[r2SCAN meta-GGA] BiLa3O12Sc4 (P1, triclinic), under biaxial strain of +1% in the (001) plane: lowest optical phonon at the zone centre (negative if imaginary) = 33.78 cm⁻¹, mean electronic relative permittivity = 4.829, long-wavelength refractive index (mean over directions) = 2.198
[DFT-LDA] Se2Te (C2/m, monoclinic): volume = 26.0 Å³ per atom
[r²SCAN+rVV10] CeS2Tl (R-3m, rhombohedral): net moment = 0.25 μB per atom
[r²SCAN+rVV10 with HSE06 band edges] cubic BaMoO3(110)/cubic ThO2(110) interface (remark: this method failed a lab check: a barrier's change between two metals on one substrate): electron barrier = 2.33 eV, hole barrier = 3.70 eV
[r²SCAN with HSE06 band edges] a-ZrO2 covered by largely disordered Zr3Pt, interfacial oxygen 2 nm⁻² (remark: a learned potential made the glass; doubtful): hole barrier = 4.258 eV
[r2SCAN meta-GGA] Ni2GeSi (P21/m), -1% biaxial strain in the (001) plane: lattice constant a = 5.181 Å, lattice constant b = 3.332 Å, lattice constant c = 5.780 Å, density = 7.259 g/cm³, mean distance to the nearest neighbour = 2.286 Å, shortest distance from Si to its first shell of neighbours = 2.256 Å
[r2SCAN meta-GGA] CaCuGa (C2/m, monoclinic): nearest neighbours (Cu–Ga) = 2.52 Å, nearest neighbours (Ca–Cu) = 2.99 Å
[SevenNet-l3i5 (machine-learned potential)] Ir3PdCu2 (P4mm): volume = 14.0 Å³ per atom
[r²SCAN+rVV10] AgC4N3 (Ima2, orthorhombic): elastic constant (C11) = 56.5 GPa, elastic constant (C12) = 22.1 GPa, elastic constant (C13) = 50.8 GPa, elastic constant (C22) = 21.4 GPa, elastic constant (C23) = 23.6 GPa, elastic constant (C33) = 65.0 GPa
[r²SCAN+rVV10] Cr2PdSe12Ta4 (C2/m, monoclinic): plasma frequency = 1.82 eV, rms Fermi velocity = 3.31 ×10⁵ m/s, resistivity times mean free path = 56.1 ×10⁻¹⁶ Ω m², lowest plasma frequency = 0.66 eV, highest plasma frequency = 2.72 eV, resistivity times mean free path along best axis = 27.0 ×10⁻¹⁶ Ω m²
[r2SCAN meta-GGA] ordered RhGe0.5Si0.5 (P21/m, monoclinic): states at the Fermi level = 0.41 per eV per atom
[r2SCAN meta-GGA] AlCuNbZn (Pmmm, orthorhombic): elastic constant (C11) = 234 GPa, elastic constant (C12) = 109 GPa, elastic constant (C13) = 104 GPa, elastic constant (C22) = 232 GPa, elastic constant (C23) = 104 GPa, elastic constant (C33) = 218 GPa
[r2SCAN meta-GGA] Ca3B7C13 (Pmm2): calculated band gap = 0.00 eV
[r²SCAN with HSE06 band edges] CuPt-ordered GaAs0.5P0.5, Ga-site vacancy, at (0, 0, 0), Wyckoff 3a (remark: further charges may be stable): unpaired electrons (charge +3) = 0.00, unpaired electrons (charge -1) = 0.00, unpaired electrons (charge -2) = 1, unpaired electrons (charge -3) = 0.00
[r2SCAN meta-GGA] CsHg2RbS4Tl2 (P2, monoclinic), under biaxial strain of +0.5% in the (001) plane: lattice constant a = 7.463 Å, lattice constant b = 5.809 Å, lattice constant c = 8.137 Å, density = 5.446 g/cm³, mean distance to the nearest neighbour = 2.672 Å, shortest distance from Hg to its first shell of neighbours = 2.341 Å
[r2SCAN meta-GGA] Sc2Mn3Si (P63/mmc): resistivity times mean free path along worst axis = 35.0 ×10⁻¹⁶ Ω m², spin polarisation of current = 34 %